Calculated properties

With DFT (PBEsol), we obtain for Zn₂PCl (#187) a unit-cell volume of 78.99 Å³, a number of formula units Z of 1 and a volume per atom of 19.75 Å³.

With PET-MAD-S 1.6 (machine-learned potential), we obtain for Ti₃InC₂ MAX phase a unit-cell volume of 161.8 Å³ and a number of formula units Z of 2.

With r2SCAN meta-GGA, we obtain for LiAlCl4 (Pmn21) a unit-cell volume (Z = 2) of 313.1 Å³ and a volume per atom of 26.09 Å³.

Calculations on Tl2Mn2CrS4 (Ibam) with r2SCAN+rVV10 yield a unit-cell volume (36 atoms) of 811.8 Å³.

With MACE-MPA-0 (machine-learned potential), we obtain for copper gallium titanium sulfide (CuGaTi₂S₆) (#146) a unit-cell volume (hexagonal axes, Z = 3) of 545.7 Å³ and a volume per atom of 18.19 Å³.

Calculations on VW2CN2 (Amm2) with r2SCAN meta-GGA yield a unit-cell volume (12 atoms) of 117.8 Å³.

Calculations on LiUO₂(BO₃) (#14) with r2SCAN meta-GGA yield a unit-cell volume of 404.2 Å³ and a number of atoms in the cell of 32.

Calculations on gadolinium cobalt silicide (Gd₂Co₃Si₅) (#72) with PBE+U yield a unit-cell volume of 604.4 Å³ and a number of formula units Z of 4.

Calculations on indium gallium arsenide (InGaAs₂) (#156) with r2SCAN meta-GGA yield a unit-cell volume (4 atoms) of 102.4 Å³.

With DFT-LDA, we obtain for strontium ruthenium arsenide (SrRu₂As₂) (#139) a unit-cell volume (10 atoms) of 184.6 Å³.

Calculations on the Li-Pd-Au compound Li₂PdAu (#225) with r2SCAN meta-GGA yield a unit-cell volume of 217.9 Å³ and a number of atoms in the cell of 16.

With r2SCAN meta-GGA, we obtain for technetium germanide (Tc₃Ge) (#166) a unit-cell volume (hexagonal axes) of 173.6 Å³, a number of atoms in the cell of 12 and a volume per atom of 14.47 Å³.

With r2SCAN meta-GGA, we obtain for potassium sodium sulfide (K₃NaS₂) (#115) a unit-cell volume of 188.1 Å³, a number of formula units Z of 1 and a volume per atom of 31.35 Å³.

With SevenNet-0 (machine-learned potential), we obtain for fluorite-type CuAl₂ a unit-cell volume (Z = 4) of 191.9 Å³.

Calculations on tungsten tin sulfide (WSnS₄) (#187) with rev-vdW-DF2 yield a unit-cell volume of 120.3 Å³ and a number of atoms in the cell of 6.

With DFT (PBEsol), we obtain for Ag₂SeBr₆ (#225) a unit-cell volume of 968.6 Å³ and a number of atoms in the cell of 36.